Ga₂GeTe (I4̄2d) was studied in the study of doping limits (r²SCAN+rVV10, against HSE06's band edges), where its p-type Fermi level limit above Ev equals -0.18 eV and its n-type Fermi-level limit below EC equals 0.407 eV.
Within r²SCAN+rVV10, copper hafnium ruthenium sulfide (Cu₂HfRuS₅) (C2) is found to have a magnetic moment per atom of 0.00 μB/atom.